Simulation summary

PBEsol+DMFT run on CoIrNi4Cu2 (space group I4/mmm) finished: Sommerfeld coefficient γ = 44.488 mJ/(mol K²)
PBEsol+DMFT run on MgYNi2Bi2 (space group P-3m1) finished: Sommerfeld coefficient γ = 7.716 mJ/(mol K²)